SrMgV(PO$_4$)$_2$(01-1) surface [P-1] by r2SCAN+U → surface ionization potential (IP) 4.2 eV
Zn$_5$SeTe$_4$(010) surface [Cm], slab thickness = 8.5 Å by BEEF-vdW → surface ionization potential (IP) 5.5 eV
Sr$_5$CaO$_6$(131) surface [C2/m], Sr$_5$CaO$_6$ termination above Sr$_5$CaO$_6$, from the bulk band edges by HSE06 → surface ionization potential (IP) 4.6 eV
Ba$_3$PtS$_2$(010) surface [Immm], Ba$_3$PtS$_2$ termination above Ba$_3$PtS$_2$, from the bulk band edges by r2SCAN+rVV10 → surface ionization potential (IP) 4.4 eV
zinc molybdenum oxide(01-1) surface [P-1], O termination above 2 O, from the bulk band edges by r2SCAN → surface ionization potential (IP) 7.5 eV
BaZnGeSe$_4$(010) surface [Ama2], half a plane of Ba termination above Se, from the bulk band edges by HSE06 → surface ionization potential (IP) 4.5 eV
RbLaSe2 [R-3m], (11-20) surface, 8.8 Å film by PBEsol → surface ionization potential (IP) 4.4 eV
wurtzite-derived cadmium germanium nitride(100) surface, N termination above CdGe, from the bulk band edges by HSE06 → surface ionization potential (IP) 6.4 eV
HfTiSnS6, neutral sulfur vacancy (site 1 of 2) in a sheet, 36-atom cell by HISS+SOC → ionization potential (IP) 6.7 eV
AgSnO(AsO4) [C2/c], (11-1) slab, outermost layer O, subsurface Sn, from the bulk band edges by HSE06 → surface ionization potential (IP) 7.2 eV
InAl2N3 [Cmc21], (010) surface by r2SCAN → surface ionization potential (IP) 5.5 eV
CuPt-ordered Ga$_2$PAs(11-20) surface, slab thickness = 5.9 Å by r2SCAN → surface ionization potential (IP) 5.4 eV
ScAlCO(10-11) surface [R-3m], half a plane of Sc termination above O, from the bulk band edges by r2SCAN → surface ionization potential (IP) 2.8 eV
BaRu$_2$O$_6$(10-11) surface [P-31m] by r2SCAN → surface ionization potential (IP) 5.4 eV
Mn$_2$Nb$_2$O$_7$(010) surface [C2/m], Mn termination above 2 O, from the bulk band edges by r2SCAN+U → surface ionization potential (IP) 6.0 eV
Ag$_2$Ga$_2$TeSe$_3$(110) surface [C2], Ag termination above Se, from the bulk band edges by HSE06 → surface ionization potential (IP) 5.8 eV